- tetragonal BaGd2Mn2O7 (#136): r²SCAN average spin moment per Gd atom as its share of the total spin moment 6.98 μ_B, average spin moment per Mn atom as its share of the total spin moment 3.92 μ_B